First-principles data

1. silver jarosite (AgFe$_{3}$(SO$_{4}$)$_{2}$(OH)$_{6}$): r2SCAN+U Weiss constant θ -429 K [measured: Curie-Weiss temperature = -798 K (jarosite)]